Computed values

Crystal & Space group & Theory & DOS at the Fermi level [per eV per atom] \\
\hline
monoclinic Ca$_5$Ag$_2$Sn$_5$ & C2/m & DFT (r2SCAN) & 0.40 \\
orthorhombic Mg$_5$Cu$_6$Al & Immm & DFT (r2SCAN) & 0.25 \\